Calculated properties

ScFeGa5 (space group P4/mmm) by DFT (PBEsol) -> lowest optical phonon at the zone centre (negative if imaginary) 98.17 cm⁻¹
Cd2OSe (space group I-42d), In on Cd's site, in the growth that favours it most by r2SCAN with HSE06 band edges (remark: further charges may be stable) -> formation energy with Fermi level at valence band top (charge +1) -0.80 eV, formation energy with Fermi level at valence band top (charge 0) 0.03 eV
CuCo2Ni2 (space group C2/m) by DFT (r2SCAN) -> lattice constant a 4.282 Å, lattice constant b 2.471 Å, lattice constant c 10.25 Å, density 9.236 g/cm³, mean distance to the nearest neighbour 2.461 Å, mean distance from Cu to its 12 nearest neighbours 2.493 Å
Rb3IrF6 (space group C2/m) by DFT (r2SCAN) -> mean Bader charge (Rb) 0.91 e, mean Bader charge (Ir) 1.70 e, mean Bader charge (F) -0.74 e
LaCoRhGe2 (space group I-4m2) by DFT (r2SCAN) -> quadrupole coupling size (Ge) 39.0 MHz, highest NQR line (Ge) 6.40 MHz
Sr2Au3ZnGa4 (space group P-4m2) by DFT (r2SCAN) (remark: metallic, and in good metals electrons carry most of the heat) -> bulk over shear modulus 2.94, longitudinal sound speed 3.52 km/s, transverse sound speed 1.70 km/s, mean sound speed 1.91 km/s, Debye temperature 206 K, minimum lattice thermal conductivity 0.51 W/(m K)
Pd6Pt2Ge (space group P-1) by DFT (r2SCAN) -> plasma frequency 3.77 eV, rms Fermi velocity 2.60 ×10⁵ m/s, resistivity times mean free path 10.6 ×10⁻¹⁶ Ω m², lowest plasma frequency 3.30 eV, highest plasma frequency 4.28 eV, resistivity times mean free path along best axis 8.58 ×10⁻¹⁶ Ω m²
Sr3Pd (space group Cmcm) by r2SCAN+rVV10 -> colour CIELAB (L*) 81, colour CIELAB (a*) -2, colour CIELAB (b*) 15, colour CIELAB (C*) 15
YAu (space group Cmcm) by DFT (PBEsol) -> lowest optical phonon at the zone centre (negative if imaginary) 70.88 cm⁻¹
ZnIn2Te2S2 (space group P1), valence-band holes by HSE06 + spin-orbit coupling -> Seebeck coefficient at 300 K (doping 1e+18 per cm³) 447 μV/K, Seebeck coefficient at 300 K (doping 1e+19 per cm³) 255 μV/K, Seebeck coefficient at 300 K (doping 1e+20 per cm³) 104 μV/K, Seebeck coefficient at 300 K (doping 1e+21 per cm³) 33 μV/K
ZnS, chlorine diffusing interstitially, zinc-blende, charge state +1 by CCSD(T) embedded in RPA+ (remark: In earlier runs, with structures that HSE06 relaxed itself, its barrier was 0.89 eV, so r2SCAN's may not suit this or the later methods; this method missed its lab check) -> migration barrier (in all three dimensions) 0.75 eV
Sc2RhAl3 (space group R-3m) by DFT (r2SCAN) -> field gradient Vzz (Al) -1.51 ×10²¹ V/m², field gradient's asymmetry (Al) 0.10, quadrupole coupling size (Al) 5.34 MHz, highest NQR line (Al) 1.60 MHz
TbWO4Br (space group P-1) by DFT (r2SCAN) -> electron mass (at 16° from [1−11]) 1.3 m_e, electron mass (at 19° from the normal to the bc plane) 1.7 m_e, electron mass (at 4° from [011]) 1.9 m_e
Na2Ni(PO4)F (space group P2_1/c) by r2SCAN+U -> magnetisation 0.23 T
K3Er2ScSe6 (space group C2/m) by r2SCAN+rVV10 (remark: 4f levels left out) -> energy above hull 4 meV/atom, density 4.95 g/cm³
Mn4Co4GeSi3 (space group Pm) by DFT (r2SCAN) -> mean Bader basin volume (Mn) 10.8 Å³, mean Bader basin volume (Co) 12.6 Å³, mean Bader basin volume (Ge) 14.8 Å³, mean Bader basin volume (Si) 12.8 Å³
chalcopyrite BeSiN2 by evGW0@r2SCAN -> computed band gap 5.2 eV
cubic In2O3 by r2SCAN+rVV10 -> net moment 0.0 μB per atom
K16Na16HfO3(TeO3)15 (space group P3) by DFT (r2SCAN) -> net moment 0.0 μB per atom
MgPuO4 (space group P21/c) by r2SCAN+U -> magnetisation 0.30 T
InSb4Te7 (space group P-3m1), +1.6% biaxial strain in the (0001) plane by rev-vdW-DF2 -> density of states within about 0.4 eV of the Fermi level 0.288 states/eV per atom, energy relative to the unstrained cell 2.807 meV/atom, mean in-plane stress, positive in tension 0.795 GPa
NbInSn (space group Fddd) by DFT (r2SCAN) -> energy of formation -0.1 eV per atom
VRuCo2 (space group P4/mmm) by PET-OMat-S (machine-learned potential) -> bulk modulus 236 GPa
amorphous Te-Ge-As-Sb (24 at.% Ge, 10 at.% As and 8 at.% Sb, balance Te) by r2SCAN+rVV10 (remark: a learned potential made the glass; this method failed its lab check; its conductivities tend to be low) -> Allen-Feldman thermal conductivity (100 K) 0.130 W/(m K), Allen-Feldman thermal conductivity (150 K) 0.135 W/(m K), Allen-Feldman thermal conductivity (200 K) 0.137 W/(m K), Allen-Feldman thermal conductivity (250 K) 0.138 W/(m K), Allen-Feldman thermal conductivity (400 K) 0.139 W/(m K), Allen-Feldman thermal conductivity (500 K) 0.139 W/(m K)
Ce3PrNd2N6 (space group C2/m) by DFT (r2SCAN) -> resistivity times mean free path along worst axis 39.7 ×10⁻¹⁶ Ω m²
TiCoSi (space group P-62m), +2.4% uniaxial deformation along [11-20], cell otherwise fixed by PET-MAD-S 1.6 (machine-learned potential) -> lowest optical phonon at the zone centre (negative if imaginary) 68.01 cm⁻¹
CsAu3In4 (space group P4/mmm) by DFT (r2SCAN) -> energy of formation -0.3 eV per atom
Mg2IrH7 (space group R-3m) by DFT (r2SCAN) -> energy above hull 3 meV/atom, cohesive energy 3.07 eV/atom, density 4.07 g/cm³, formation energy with spin-orbit coupling -0.377 eV/atom
NaLiY2F8 (space group Cmcm) by r2SCAN shifted to the HSE06 gap -> refractive index at long wavelengths 1.47, electronic permittivity 2.15, refractive index at 589 nm 1.47, birefringence at long wavelengths 0.002, birefringence at 589 nm 0.002, Abbe number 100
Hf2Pd2AlBi (space group I-42d) by DFT (r2SCAN) -> quadrupole coupling size (Al) 1.22 MHz, highest NQR line (Al) 0.365 MHz, field gradient Vzz (Bi) 4.46 ×10²¹ V/m², field gradient's asymmetry (Bi) 0.00, quadrupole coupling size (Bi) 45.5 MHz, highest NQR line (Bi) 7.58 MHz
NbNi (space group P4/mmm) by RPA@PBEsol (remark: doubtful: it includes the strain energy of another functional's geometry) -> energy of formation -0.1 eV per atom [observed: NbNi (phase not stated): formation enthalpy -45.2 kJ/mol]
Rh3PdPt3 (space group R-3) by DFT (r2SCAN) -> site moments (Rh) 0.97 μB, site moments (Pd) 0.37 μB, site moments (Pt) 0.36 μB